Simulation summary

crystal	space group	method	volume-normalised absorption cross-section of a small spherical particle in water over 400–700 nm [μm²/μm³]	volume-normalised absorption cross-section of a small spherical particle in water over 700–1350 nm [μm²/μm³]
Ca1 In1 Sn4	Cmmm, #65	r2SCAN	8.1	1.9
Cu1 P1 Sb1 Sr2	Cmc21, #36	r2SCAN+rVV10	14	8.4